Computed values

- V3SiC [Cmcm, orthorhombic]: DFT (r2SCAN) a-axis thermal pressure coefficient at 300 K 3.6 MPa/K, thermal pressure slope ∂Pth/∂T along b at 300 K 5.3 MPa/K, thermal pressure slope ∂Pth/∂T along c at 300 K 4.8 MPa/K